Computed values

According to Ziman's formula (on r2SCAN's electron-phonon coupling, with PBEsol's spin-orbit correction), BiSc3Te2 (R-3m) (spin-orbit: if heavy) has a phonon-limited TCR at 300 K (r2SCAN, including any SOC correction) of 0.362 % per K.

At the Ziman's formula (on r2SCAN's electron-phonon coupling, with PBEsol's spin-orbit correction) level, Hf2AsSe2 (R-3m) (spin-orbit: if heavy) shows a phonon-limited TCR at 300 K (r2SCAN, including any SOC correction) of 0.347 % per K.